Formula	Symmetry	Theory	Remark	Result
Sr2CoMnO5	Ima2	r2SCAN meta-GGA	-	unit-cell volume 472.3 Å³; number of atoms in the cell 36
Li2TaBiN4	C2/m	MACE-MPA-0 (machine-learned potential)	-	cell volume V (16 atoms) 190.8 Å³
Mg5CoNi2O8	P4/mmm	MACE-MPA-0 (machine-learned potential)	not the ground state	volume of the conventional unit cell 156.0 Å³; number of atoms in the cell 16
NiTcI6	P-31m	r²SCAN+U+rVV10	-	unit cell volume (Z = 1) 279.0 Å³
Ta8Pd	I4/mmm	r2SCAN meta-GGA	-	volume of the conventional unit cell (Z = 2) 317.3 Å³
Hg2STe	P3m1	SG4	-	volume of the unit cell 358.4 Å³; number of formula units Z 3
Hf6GaSi	P-6m2	PET-OMAD-S (machine-learned potential)	-	unit cell volume (8 atoms) 153.2 Å³; volume per atom 19.15 Å³
RbTl2BiBr6	R3	r²SCAN+rVV10	-	cell volume V (hexagonal axes) 1157 Å³; number of formula units Z 3; volume per atom 38.57 Å³
Mg2TiO4	P4_122	HSE06 hybrid DFT	-	volume of the conventional unit cell 299.0 Å³; number of formula units Z 4
Ba2ZnS3	Pnma	r2SCAN meta-GGA	-	unit cell volume (Z = 4) 646.1 Å³
Si2CSn	Fmm2	HISS	-	unit cell volume 291.7 Å³; number of atoms in the cell 16
LiFe(O2)2	P4_2/n	HSE06 hybrid DFT	-	cell volume V (Z = 2) 162.6 Å³